{"compound": "BeNaBO3", "space_group": "P-1, no. 2", "method": "r2SCAN meta-GGA", "electron effective mass m_n* (density of states) [m₀]": 0.54, "N_c at 300 K [cm^-3]": 1e+19, "energy separation to the next conduction band [eV]": 2.21, "effective hole mass [m₀]": 3.0, "hole density-of-states effective mass [m₀]": 3.7, "hole effective density of states (Nv) at 300 K [cm^-3]": 1.8e+20}
{"compound": "Nb9Te8", "space_group": "P1, no. 1", "method": "r2SCAN meta-GGA", "formation enthalpy [eV/atom]": -0.49}
{"compound": "amorphous C56B44 at 2.977 g/cm³", "method": "r²SCAN+rVV10", "remark": "a learned potential made the glass; the glass is under strong stress", "300 K min. thermal conductivity (Cahill-Pohl) [W m-1 K-1]": 1.9, "high-T Cahill-Watson-Pohl minimum thermal conductivity [W m-1 K-1]": 5.1, "v_L [km/s]": 14.6, "v_T [km/s]": 8.51}
{"compound": "Ta4Li3S8", "space_group": "P-3m1, no. 164", "method": "r²SCAN+rVV10", "magnetization M [μB/atom]": 0.00}
{"compound": "Rb2OHI", "space_group": "P2_1/m, no. 11", "method": "r²SCAN+rVV10", "number of electrons in occupied 5p states per I atom": 5.7, "VBM-referenced center of mass of the occupied I 5p partial DOS [eV]": -0.97}
{"compound": "BaLiN", "space_group": "Pnma, no. 62", "system": "temperature: 300", "method": "Boltzmann equation in the hybrid HSE06", "mean phonon thermal conductivity at 300 K from Boltzmann transport with the HSE06 hybrid functional [W m-1 K-1]": 2.79, "HSE06-BTE phonon thermal conductivity at 300 K, minimised over all directions [W m-1 K-1]": 1.67, "ratio of largest to smallest principal lattice thermal conductivity at 300 K from the phonon Boltzmann equation at the HSE06 level": 2.91, "mode-averaged relative phonon linewidth ⟨Γ/ω⟩ (HSE06 + BTE, 300 K) [%]": 6.00, "HSE06 BTE fraction of phonon thermal conductivity arising from intermode tunneling at 300 K [%]": 13.00}
{"compound": "ferroelectric orthorhombic hafnium(IV) oxide", "system": "(Sr(Hf) + Mg(Hf)) complex", "method": "HSE06 hybrid DFT", "net spin magnetic moment m_s at defect charge -4 [μB]": 0}
{"compound": "InK3Br4(100) surface", "space_group": "I4/mmm, no. 139", "system": "13.1 Å thick layer", "method": "r²SCAN+D3(BJ)-ATM", "surface energy [J/m2]": 0.16}